First-principles data

r2SCAN predicts that BaPd5Bi3 (Cmcm, No. 63) has a volume of the conventional unit cell (36 atoms) of 842.8 Å³ and a volume per atom of 23.41 Å³.

r2SCAN gives GaAl4As3P2 (R3m, No. 160) a volume of the conventional unit cell (hexagonal axes, 30 atoms) of 656.4 Å³.

rVV10 predicts that C10H4Sb2S2 (P21/c, No. 14) has a volume of the conventional unit cell (Z = 2) of 542.5 Å³.

r²SCAN+rVV10 predicts that Au3InTiTe4 (P-43m) has a volume of the conventional unit cell of 278.5 Å³ and a number of formula units Z of 1.

r2SCAN gives Rb3KO2 (C2/m) a volume of the conventional unit cell of 591.8 Å³ and a number of formula units Z of 4.

r2SCAN gives ScHfTa2Nb2O3N7 (Cm, No. 8) a volume of the conventional unit cell of 418.6 Å³ and a number of formula units Z of 2.

PET-OMAD-S (machine-learned potential) predicts that BaMg2P2 (I4/mmm, No. 139) has a volume of the conventional unit cell of 234.3 Å³, a number of atoms in the cell of 10 and a volume per atom of 23.43 Å³.

SevenNet-l3i5 (machine-learned potential) predicts that Ni3Te2Se4 (C2/m, No. 12) has a volume of the conventional unit cell of 351.2 Å³ and a number of atoms in the cell of 18.

vdW-DF3-opt2 predicts that rhombohedral Sb has a volume of the conventional unit cell (hexagonal axes) of 186.7 Å³ and a number of atoms in the cell of 6.

r²SCAN+rVV10 predicts that Ag2CdSiS4 (Pmn21, No. 31) has a volume of the conventional unit cell of 349.9 Å³ and a number of formula units Z of 2.

PBE predicts that Ca2NiVO6 (P4/mmm, No. 123) has a volume of the conventional unit cell of 108.0 Å³, a number of atoms in the cell of 10 and a volume per atom of 10.80 Å³.

r2SCAN gives Fr8Hg2As3P (Pm, No. 6) a volume of the conventional unit cell of 693.6 Å³, a number of atoms in the cell of 14 and a volume per atom of 49.54 Å³.

PBEsol gives BiPTa2O4Se4 (Cm, No. 8) a volume of the conventional unit cell (24 atoms) of 488.5 Å³ and a volume per atom of 20.35 Å³.

r2SCAN predicts that ScHfPt2In (P42/mnm, No. 136) has a volume of the conventional unit cell (20 atoms) of 381.0 Å³.

LDA predicts that NaMoC3 (Pm-3m, No. 221) has a volume of the conventional unit cell of 66.78 Å³, a number of atoms in the cell of 5 and a volume per atom of 13.36 Å³.

PBEsol predicts that VPtB (Cmcm, No. 63) has a volume of the conventional unit cell of 132.3 Å³ and a number of formula units Z of 4.

r²SCAN+rVV10 predicts that ScAgCuMg (F-43m, No. 216) has a volume of the conventional unit cell (16 atoms) of 276.7 Å³.

HSE12+SOC predicts that SrAuSi3 (Fmm2) has a volume of the conventional unit cell of 383.8 Å³ and a number of formula units Z of 4.

r2SCAN gives NiRu4P3 (P63mc, No. 186) a volume of the conventional unit cell (16 atoms) of 213.3 Å³.

r²SCAN+rVV10 predicts that Hg2MnTi2S6 (C2/m) has a volume of the conventional unit cell of 500.5 Å³ and a number of atoms in the cell of 22.

PBEsol gives In3Ga3N2As4 (Pm, No. 6) a volume of the conventional unit cell (12 atoms) of 247.5 Å³.

PBEsol predicts that CdPb3SSeTe2 (Cm, No. 8) has a volume of the conventional unit cell (16 atoms) of 483.8 Å³.

r2SCAN gives Zr2Mo2C3 (C2/m) a volume of the conventional unit cell of 184.1 Å³ and a number of atoms in the cell of 14.

MACE-MPA-0 (machine-learned potential) gives Bi5SbSe4Te5 (Cm) a volume of the conventional unit cell of 1014 Å³, a number of atoms in the cell of 30 and a volume per atom of 33.81 Å³.